First-principles data

## ScNiRbF6 (space group Imma, orthorhombic)
r2SCAN+U results
m_e*: 3.50 m_e

## InAgY4O (space group Cmcm, orthorhombic)
r²SCAN results
worst-axis resistivity scaling figure of merit ρ_0 × λ: 159 ×10⁻¹⁶ Ω m²

## ordered AgGa0.5Al0.5 (space group Pmm2, orthorhombic)
r²SCAN results
ħω_p (intraband, unscreened): 6.84 eV
smallest principal value of unscreened ħω_p: 6.36 eV
lowest bulk plasmon energy: 10.84 eV
plasmonic quality factor −ε_1/ε_2 at 633 nm: 0.88
solar absorptivity of the opaque material: 25 %
fraction of daylight transmitted by a 10-nm-thick film: 16 %

## Ni6Mg2B (space group Fm-3m, cubic)
r2SCAN+rVV10 results
elongation of the Wulff polyhedron: 1
flatness of the equilibrium crystal habit: 1
weighted surface energy of the Wulff shape: 2.438 J m-2
energy of formation of a 5 nm nanocrystal: -0.008 eV atom⁻¹
particle sphericity from the Wulff construction: 0.97